| Compound | Symmetry | Method | Root-mean-square displacement of K along one axis at 0 K [Å] | Root-mean-square displacement of Er along one axis at 0 K [Å] | Root-mean-square displacement of O along one axis at 0 K [Å] |
|---|---|---|---|---|---|
| KErO$_2$ | R$\bar{3}$m, No. 166 | r²SCAN | 0.056 | 0.030 | 0.056 |